Calculated properties

[r²SCAN+rVV10] C18H8N4Se2Te2 (P-1, no. 2): elastic constant C11 = 25.7 GPa, elastic constant C12 = 8.5 GPa, elastic constant C13 = 9.0 GPa, elastic constant C22 = 27.5 GPa, elastic constant C23 = 20.1 GPa, elastic constant C33 = 26.1 GPa
[r²SCAN] LaAu2(SO4)4 (C2/m, no. 12): elastic constant C44 = 28.8 GPa, elastic constant C55 = 22.6 GPa, elastic constant C66 = 20.9 GPa, elastic constant C15 = 14.9 GPa, elastic constant C25 = 15.2 GPa, elastic constant C35 = 17.3 GPa
[r²SCAN] V6AuGe (Pm-3, no. 200): elastic constant C11 = 281 GPa, elastic constant C12 = 80.5 GPa, elastic constant C44 = 75.5 GPa
[r²SCAN] CuCrZrS4 (Cm, no. 8): elastic constant C11 = 109 GPa, elastic constant C12 = 34.3 GPa, elastic constant C13 = 35.3 GPa, elastic constant C22 = 145 GPa, elastic constant C23 = 35.1 GPa, elastic constant C33 = 119 GPa
[r²SCAN+rVV10] CuSb6O8(SO4)2 (P-1, no. 2): elastic constant C11 = 73.9 GPa, elastic constant C12 = 39.0 GPa, elastic constant C13 = 18.8 GPa, elastic constant C22 = 91.4 GPa, elastic constant C23 = 29.9 GPa, elastic constant C33 = 74.7 GPa
[r²SCAN] TaV3W4 (Pmmm, no. 47): elastic constant C44 = 95.2 GPa, elastic constant C55 = 67.9 GPa, elastic constant C66 = 46.8 GPa
[r²SCAN+rVV10] SrGa2Se2S2 (Cccm, no. 66): elastic constant C44 = 16.6 GPa, elastic constant C55 = 24.9 GPa, elastic constant C66 = 25.3 GPa
[r²SCAN+rVV10] Bi2AlTe2BrCl4 (C2/c, no. 15): elastic constant C44 = 20.3 GPa, elastic constant C55 = 11.7 GPa, elastic constant C66 = 9.1 GPa, elastic constant C15 = 8.5 GPa, elastic constant C25 = -1.4 GPa, elastic constant C35 = -0.8 GPa
[r²SCAN] SrNiCu2Ga4 (R-3m): elastic constant C11 = 161 GPa, elastic constant C12 = 68.3 GPa, elastic constant C13 = 38.9 GPa, elastic constant C33 = 115 GPa, elastic constant C44 = 38.3 GPa, elastic constant C14 = -23.9 GPa
[r²SCAN+rVV10] Ca2Mn2Si2C (I4/mmm, no. 139): elastic constant C11 = 164 GPa, elastic constant C12 = 46.4 GPa, elastic constant C13 = 33.3 GPa, elastic constant C33 = 110 GPa, elastic constant C44 = 46.2 GPa, elastic constant C66 = 83.8 GPa
[r²SCAN] Pd13Te2 (P-1, no. 2): elastic constant C24 = -21.5 GPa, elastic constant C25 = -1.6 GPa, elastic constant C26 = 1.7 GPa, elastic constant C34 = 15.8 GPa, elastic constant C35 = 13.5 GPa, elastic constant C36 = -4.6 GPa
[r²SCAN] Zr3Pd4As4 (Pm): elastic constant C46 = -0.1 GPa
[r²SCAN] Y7Ni2Te2 (Imm2, no. 44): elastic constant C11 = 110 GPa, elastic constant C12 = 41.3 GPa, elastic constant C13 = 40.5 GPa, elastic constant C22 = 111 GPa, elastic constant C23 = 42.2 GPa, elastic constant C33 = 89.7 GPa
[r²SCAN] Mg2Ir3Sb (P-3m1, no. 164): elastic constant C11 = 307 GPa, elastic constant C12 = 128 GPa, elastic constant C13 = 113 GPa, elastic constant C33 = 338 GPa, elastic constant C44 = 57.3 GPa, elastic constant C14 = -33.8 GPa
[r²SCAN+rVV10] BaSiS3 (C2/c, no. 15): elastic constant C11 = 45.2 GPa, elastic constant C12 = 22.7 GPa, elastic constant C13 = 29.1 GPa, elastic constant C22 = 43.6 GPa, elastic constant C23 = 29.0 GPa, elastic constant C33 = 73.8 GPa
[r²SCAN+rVV10] Ta5Te2 (I4/mmm): elastic constant C11 = 200 GPa, elastic constant C12 = 65.9 GPa, elastic constant C13 = 42.9 GPa, elastic constant C33 = 72.5 GPa, elastic constant C44 = 13.8 GPa, elastic constant C66 = 88.6 GPa